Calculated properties

crystal & symmetry & system & functional & remark & result \\
\hline
EuCl2 & Pnma & - & r²SCAN+rVV10 & - & phonon free energy at 50 K 24 meV per atom; phonon free energy at 100 K 19 meV per atom; phonon free energy at 200 K -5 meV per atom; phonon free energy at 298 K -41 meV per atom; phonon free energy at 600 K -193 meV per atom; phonon free energy at 1000 K -455 meV per atom \\
Hf$_{6}$CN & P$\bar{3}$1c, No. 163 & Ti dopant on a Hf site, sublattice concentration 1/24 & PET-OMat-S (machine-learned potential) & - & energy of substitution 0.13 eV \\
GaAl$_{3}$P$_{2}$Sb$_{2}$ & Amm2, No. 38 & In dopant on a Ga site, sublattice concentration 1/4 & HSE06 hybrid DFT & - & calculated max. energy gap near E$_{F}$ 1.073 eV; calculated energy gap between occupied and unoccupied states 1.073 eV \\
ZnSnSbAs & R3m, No. 160 & - & HSE06+SOC & - & σ$_{a}$/τ (undoped, 300 K) 0.017 ×10¹⁸ per Ω m s; σ$_{a}$/τ (undoped, 600 K) 0.41 ×10¹⁸ per Ω m s; σ$_{a}$/τ (undoped, 900 K) 1.6 ×10¹⁸ per Ω m s; c-axis electrical conductivity per relaxation time σ/τ of the undoped material at 300 K 0.0097 ×10¹⁸ per Ω m s; c-axis electrical conductivity per relaxation time σ/τ of the undoped material at 600 K 0.31 ×10¹⁸ per Ω m s; c-axis electrical conductivity per relaxation time σ/τ of the undoped material at 900 K 1.3 ×10¹⁸ per Ω m s \\
Sb2O3 & Fd-3m & - & r²SCAN+rVV10 & - & average electron effective mass 0.61 m_e \\
CaAgBi & P6$_{3}$mc, No. 186 & O dopant on a Bi site, at the defect's most favorable μ limit & r²SCAN+rVV10 with HSE06 band edges & further charges may be stable & defect formation energy with E$_{F}$ halfway between the VBM and CBM 2.76 eV \\
Cs$_{3}$Tl$_{2}$I$_{2}$Br$_{5}$ & I4/mmm, No. 139 & - & r²SCAN+rVV10 & - & Cs 5p orbital occupancy per atom 6.0; Cs 5p-band center vs. E$_{F}$ (occupied states) -8.18 eV; Tl 6s orbital occupancy per atom 1.5; Tl 6s-band center vs. E$_{F}$ (occupied states) -5.29 eV; Tl 6p orbital occupancy per atom 1.3; I 5p orbital occupancy per atom 5.5 \\
CdGaAlTe4 & I-4 & - & r²SCAN+rVV10 & - & E_above_hull 0.0 meV per atom; cohesive energy 3.09 eV/atom; density 5.32 g/cm^3; ΔE$_{f}$ with SOC -0.490 eV/atom \\
Y$_{2}$Ni$_{2}$Zn & Immm, No. 71 & - & r2SCAN meta-GGA & - & formation energy per atom -0.43 eV/atom \\
Mn$_{3}$TiSb$_{2}$(PO$_{4}$)$_{6}$ & P1, No. 1 & - & HSE06 hybrid DFT & - & size of the largest magnetic moment inside any manganese atomic sphere 4.16 μB \\
TlGaZrCl6 & P-31c & - & r²SCAN+rVV10 & - & average electron effective mass 4.20 m_e \\
amorphous Sb33Se45Te22 & - & - & r²SCAN+rVV10 & a learned potential made the glass & density 5.375 g/cm^3; mean bond length 2.705 Å; formation energy per atom -0.104 eV/atom \\
cubic Zn$_{2}$Ti$_{3}$O$_{8}$ & - & Ti self-interstitial, at the defect's most favorable μ limit & r²SCAN with HSE06 band edges & further charges may be stable & E$_{f}$(q = +4, E$_{F}$ = E$_{VBM}$) -12.49 eV; E$_{f}$(q = +3, E$_{F}$ = E$_{VBM}$) -9.45 eV; E$_{f}$(q = +2, E$_{F}$ = E$_{VBM}$) -6.11 eV; E$_{f}$(q = +1, E$_{F}$ = E$_{VBM}$) -1.91 eV \\
Hf5Au3 & P4/mmm & - & r2SCAN meta-GGA & metallic, and in good metals electrons carry most of the heat & K/G 3.20; compressional wave velocity 3.66 km/s; shear-wave speed c$_{s}$ 1.72 km/s; average sound velocity 1.94 km/s; Θ$_{D}$ 212 K; glass limit of κ$_{lat}$ 0.54 W/m·K \\
Mn$_{2}$Co$_{2}$IrPtAl$_{2}$ & P$\bar{4}$m2, No. 115 & - & r2SCAN meta-GGA & - & modulus of rigidity 95.4 GPa; elastic modulus 246 GPa; Poisson ratio 0.29; density 10.7 g/cm^3; bulk modulus of elasticity 193 GPa; elastic anisotropy index Aᵁ 1.0 \\
Ca6RhPt & Amm2 & neutral Ca vacancy (site 1 of 4), 24-atom cell & HSE06 hybrid DFT & - & N(E) within ~0.4 eV of E$_{F}$ 0.496 states/eV per atom \\